Calculated properties

Crystal & Symmetry & Method & Volume of the unit cell (hexagonal axes, Z = 3) [Å³] \\
\hline
rhombohedral SnKSb & R3m & DFT (LDA) & 307.1 \\